Simulation summary

Task: estimate the r²SCAN result for Tl<sub>3</sub>Pu<sub>2</sub>VS<sub>6</sub> [C2/m, no. 12].
Answer: density of states at the Fermi energy 0.12 per eV per atom